Computed values

We ran r²SCAN on Y3Sc7Rh4 (C2/m) and found that its dNN(Sc–Rh) is 2.60 angstrom and its dNN(Y–Rh) is 3.00 angstrom.

When MnFeZn4 (P4/mmm) (uniaxial strain ∥ [100]: -0.8%) is calculated with BLYP, the electronic density of states near the Fermi level (within about 0.2 eV) is 0.553 states/eV per atom, the spin polarization near EF is -25.83 % and the maximum site-projected spin moment is 2.858 Bohr magnetons.

When ScPd5 (P-62m) is calculated with r²SCAN, the width of the hyperbolic frequency range is 0.00 eV and the mean imaginary part of the interband dielectric function from 800 to 2500 nm is 31.

When the AlN (10-10)–Ru2Si interface is calculated with r²SCAN with HSE06 band edges (remark: this method failed its lab check), the electron Schottky barrier is 2.78 eV and the hole Schottky barrier is 2.83 eV.

When V2W4Mo3 (P-3m1) is calculated with r²SCAN, the bulk modulus B is 279 GPa.

We ran HSE06 on a Te antisite on the Cd site in ordered Cd0.75Zn0.25Te (P-43m) and found that its 0–0 transition energy for electron capture starting from charge state +1 is 1.25 eV, its lattice relaxation energy for electron capture by the +1 charge state is 0.48 eV, its average phonon energy for electron capture in charge state +1 is 14 meV, its classical barrier for nonradiative electron capture in the +1 charge state is 0.30 eV, its emission maximum assuming radiative electron capture by a center of charge +1 is 0.76 eV and its 300 K emission peak width (FWHM) for capture of a CBM electron by the +1 charge state is 0.38 eV.

We ran r²SCAN+U on MnInGaO4 (Imma) and found that its bulk modulus B is 176 GPa.

We ran HSE06 on Mg3Pd2Cu (P4/mmm) and found that its frequency of the lowest Γ-point optical mode (negative values denote imaginary frequencies) is 87.79 cm^-1.

When conduction electrons in Ag2SnTe3 (Cmc21) is calculated with HSE06 + spin-orbit coupling, the maximum S²σ/τ at 300 K is 7.3 ×10¹⁰ W/(m K² s), the maximum S²σ/τ at 600 K is 17 ×10¹⁰ W/(m K² s) and the maximum S²σ/τ at 900 K is 23 ×10¹⁰ W/(m K² s).

We ran r²SCAN on Cr4MnAl (P4/mmm) and found that its G is 92.0 GPa, its Young modulus is 201 GPa, its Poisson coefficient is 0.09, its density is 5.91 g/cm^3, its bulk modulus under hydrostatic loading is 78.2 GPa and its universal elastic anisotropy index is 0.97.

When Ca2LaSnN (P4/mmm) is calculated with r²SCAN, the G is 52.6 GPa, the Young modulus is 125 GPa, the Poisson coefficient is 0.19, the density is 4.77 g/cm^3, the bulk modulus under hydrostatic loading is 66.4 GPa and the universal elastic anisotropy index is 0.05.

We ran r²SCAN on Sr2TiSnO6 (C2/m) and found that its E_hull is 8 meV atom⁻¹, its E_coh is 5.82 eV/atom, its density is 5.78 g/cm^3 and its formation enthalpy with spin-orbit coupling is -2.958 eV/atom.

We ran r²SCAN on HfTi5N4 (C2/m) and found that its E_form is -1.60 eV/atom.

We ran r²SCAN with HSE06 band edges on a S antisite on the N site in Hf2N2S (Immm) and found that its (2-/3-) level relative to the valence band maximum is 3.07 eV and its (2-/3-) level's depth below the conduction band minimum is 0.13 eV.

When CoGeTe3 (R-3) (evaluated at temperature T = 600 K) is calculated with r²SCAN+rVV10, the wavenumber below which modes carry 50% of the heat in a polycrystal with 100 nm grains is 46 cm^-1 and the wavenumber below which modes carry 90% of the heat in a polycrystal with 100 nm grains is 80 cm^-1.

We ran r²SCAN on glassy S38Sb33As29 (remark: a learned potential made the glass) and found that its static relative permittivity εr is 19.718.